The (001) face of Mo2SiTc (#131) was studied in DFT (r2SCAN), where its surface energy equals 2.50 J m-2.

Within DFT (PBEsol), the (010) face of Ga4PdPtSc2 (#38) (8.4 Å film) is found to have a surface energy of 1.64 J m-2.